Calculated properties

RbNaCrO4 [P3, #143] by DFT (r2SCAN) => theoretical bandgap energy 3.27 eV
Hf2TiCN2 [P3m1, #156] by vdW-DF-cx => theoretical bandgap energy 0.00 eV
YSc2InN4 [I4/mmm, #139], +2.25% strain along [100], no Poisson relaxation by DFT (PBE) => theoretical bandgap energy 0.66 eV
CrB2O3F2 [Cm, #8] by hybrid DFT (HSE06) => theoretical bandgap energy 4.48 eV
SmAuAs2 [P4/nmm, #129] by r²SCAN+rVV10 (remark: 4f levels left out) => theoretical bandgap energy 0.00 eV
wurtzite zinc oxide [P63mc, #186], pressurized to 4 GPa by HSE06@PBE => theoretical bandgap energy 2.63 eV; vs expt.: ZnO (P63mc) at ambient pressure: band gap 3.2 eV (300 K)
NaRh3O4 [Pm-3n] by DFT (PBE) => theoretical bandgap energy 0.00 eV
Na2SnGeF6 [R3m, #160] by hybrid DFT (HSE06) => theoretical bandgap energy 5.54 eV